tetragonal BeS2Zn [P-4m2] | r²SCAN | density of states effective mass for electrons: 0.80 m0 | conduction band effective density of states Nc at 300 K: 1.8e+19 cm⁻³ | energy distance from the lowest conduction band to the next: 0.00 eV | hole effective mass: 0.66 m0 | DOS effective mass m*_DOS (holes): 1.4 m0 | VB effective density of states at 300 K: 4.3e+19 cm⁻³
monoclinic Nb10PbSn [C2/m] | PBEsol | atomic volume: 18.2 Å^3/atom
orthorhombic dithorium oxide phosphate (Th2O(PO4)2) [Cmce], C-for-O substitution (C(O)), site 16g at 0.17 0.18 0.42 | r2SCAN with HSE06 band edges (remark: further charges may be stable) | unpaired-electron count n_unp at a net charge of +4: 0.00 | unpaired-electron count n_unp at a net charge of +2: 0.00 | unpaired-electron count n_unp at a net charge of +1: 1 | unpaired-electron count n_unp at a net charge of 0: 2 | unpaired-electron count n_unp at a net charge of -1: 1 | unpaired-electron count n_unp at a net charge of -2: 0.00
MoPt2GeSi2 [Pmc21] | r²SCAN | electric field gradient Vzz at Mo: -4.15 ×10²¹ V/m² | Mo quadrupolar asymmetry parameter ηQ: 0.58 | modulus of the molybdenum nuclear quadrupole coupling e²Qq/h: 2.21 MHz | highest NQR transition frequency for Mo: 0.626 MHz | electric field gradient Vzz at Ge: -10.2 ×10²¹ V/m² | Ge quadrupolar asymmetry parameter ηQ: 0.87
monoclinic AlCuSSe [Cc] | r²SCAN | phonon free energy Fph(50 K): 40 meV/atom | phonon free energy Fph(100 K): 37 meV/atom | phonon free energy Fph(200 K): 20 meV/atom | phonon free energy Fph(298 K): -6 meV/atom | phonon free energy Fph(600 K): -128 meV/atom | phonon free energy Fph(1000 K): -347 meV/atom
orthorhombic O12Ti3W2 [Pbcn] | r²SCAN | optical dielectric constant: 4.55 | ε_ionic: 21.4 | real part of the refractive index: 2.13 | refractive index anisotropy (Δn): 0.062 | reflectivity below the band gap: 0.131 | electronic part of the polarisability (αel): 36.1 Å³ per formula unit
TiCuSn [P63mc] | r²SCAN | orientation-averaged linear CTE (1000 K): 9.1 ppm/K
pyrite-type osmium ditelluride | r²SCAN | magnetic moment: 0.00 Bohr magnetons per atom